Simulation summary

r2SCAN meta-GGA gives WPtAgAl (F-43m) a unit-cell volume of 246.8 Å³ and a number of formula units Z of 4.
r2SCAN meta-GGA predicts that Ba3GeN (Pnma, No. 62) has a unit-cell volume of 640.8 Å³ and a number of formula units Z of 4.
r2SCAN meta-GGA gives HoAu2 (I4/mmm, No. 139) a unit-cell volume (6 atoms) of 125.3 Å³.
GGA-PBEsol predicts that Ruddlesden-Popper Sr2HfO4 (I4/mmm) has a unit-cell volume (14 atoms) of 209.8 Å³ and a volume per atom of 14.99 Å³.
PET-OMat-S (machine-learned potential) gives W4Ni9 (R-3m, No. 166) a unit-cell volume (hexagonal axes) of 476.1 Å³ and a number of atoms in the cell of 39.
r2SCAN meta-GGA gives Fe5PdN4 (P-4m2, No. 115) a unit-cell volume (10 atoms) of 114.7 Å³.
vdW-DF3-opt2 predicts that AsSeBr (P3m1) has a unit-cell volume of 76.93 Å³, a number of atoms in the cell of 3 and a volume per atom of 25.64 Å³.
r2SCAN+rVV10 gives SrV2O6 (strontium metavanadate) (C2/m, No. 12) a unit-cell volume (18 atoms) of 262.3 Å³ and a volume per atom of 14.57 Å³.